Calculated properties

At the r2SCAN+SOC level, beta-salt of tartar (C2/c, no. 15) shows a hole-band spin splitting of 0.00 meV, a linear spin-splitting coefficient for holes of 0.00 eV Å, a conduction-electron spin splitting of 0.00 meV and a CB spin-splitting coefficient α of 0.00 eV Å.

According to r2SCAN+SOC, Cs4Au6S5 (P31m) has a hole-band spin splitting of 0.00 meV, a linear spin-splitting coefficient for holes of 0.07 eV Å and a conduction-electron spin splitting of 1 meV.